Computed values

Within r2SCAN, TiPdAgAl in F-43m, no. 216 is found to have a nearest neighbours (Pd–Al) of 2.73 Å, a nearest neighbours (Ti–Ag) of 2.73 Å and a nearest neighbours (Ti–Pd) of 2.73 Å.